DFT-HSE06 run on ordered InP0.6As0.4 in No. 5 finished: volume of the conventional unit cell = 535.3 Å³, number of atoms in the cell = 20
HSE03 run on CuAl2-type iron hemiboride finished: unit cell volume = 114.4 Å³, number of atoms in the cell = 12
rVV10 run on C5As4 in No. 161 finished: unit-cell volume (hexagonal axes) = 1171 Å³, number of formula units Z = 6
r2SCAN+rVV10 run on Cd3SeS2 in No. 43 finished: unit cell volume = 2506 Å³, number of formula units Z = 16
r2SCAN+rVV10 run on HfTeH2 in No. 166 finished: unit cell volume (hexagonal axes, 24 atoms) = 350.4 Å³
DFT-r2SCAN run on Hf6IrTe2 in No. 189 finished: cell volume (Z = 1) = 188.9 Å³
MACE-MPA-0+D3(BJ) (machine-learned potential) run on Zn2CdHg3O6 in No. 1 finished: conventional cell volume = 187.6 Å³, number of atoms in the cell = 12
r2SCAN+rVV10 run on Si2B3O4S3 in No. 12 finished: volume of the unit cell = 667.2 Å³, number of atoms in the cell = 48
DFT-PBEsol run on InB3N3As in No. 156 finished: unit cell volume (8 atoms) = 96.08 Å³
PET-MAD-S 1.6+D3(BJ) (machine-learned potential) run on aluminium monotelluride in No. 12 finished: volume of the conventional unit cell (Z = 12) = 758.1 Å³
DFT-r2SCAN run on SiGe2N4 in No. 11 finished: unit-cell volume (Z = 2) = 163.5 Å³, volume per atom = 11.68 Å³
PET-OMat-S (machine-learned potential) run on ordered Mg0.5Cd0.5Te in No. 156 finished: volume of the unit cell (4 atoms) = 141.7 Å³, volume per atom = 35.42 Å³
r2SCAN+rVV10 run on As2Se2S in No. 12 finished: volume of the conventional unit cell (Z = 4) = 474.2 Å³
DFT-PBEsol run on CsBaPaO4 in No. 107 finished: unit cell volume (Z = 2) = 270.9 Å³
DFT-r2SCAN run on CaNiGa4 in Cmcm finished: unit-cell volume (24 atoms) = 411.4 Å³, volume per atom = 17.14 Å³
r2SCAN-L run on CuAl in No. 221 finished: volume of the unit cell = 26.02 Å³, number of atoms in the cell = 2, volume per atom = 13.01 Å³
SevenNet-l3i5 (machine-learned potential) run on Zn2Ga2N2SO in No. 6 finished: unit cell volume = 110.7 Å³, number of atoms in the cell = 8, volume per atom = 13.83 Å³
DFT-PBEsol run on zinc-blende cadmium monoxide finished: unit cell volume (Z = 4) = 130.6 Å³
DFT-r2SCAN run on Ni2PtO4 in No. 65 finished: cell volume = 150.8 Å³, number of atoms in the cell = 14
GFN1-xTB (tight binding) run on NbW3S8 in No. 25 finished: cell volume = 202.7 Å³, number of atoms in the cell = 12
HSE06+D3(BJ) run on Zr3Sn2S5Se5 in No. 156 finished: volume of the unit cell (15 atoms) = 341.6 Å³
MACE-MPA-0 (machine-learned potential) run on PbSi2N4 in No. 9 finished: unit cell volume = 338.6 Å³, number of atoms in the cell = 28, volume per atom = 12.09 Å³
DFT (LDA) run on Pd2CuIn in P4/mmm finished: unit cell volume = 57.94 Å³, number of formula units Z = 1
PET-OMat-S (machine-learned potential) run on TiNbMo2O10 in No. 99 finished: volume of the conventional unit cell = 204.1 Å³, number of atoms in the cell = 14, volume per atom = 14.58 Å³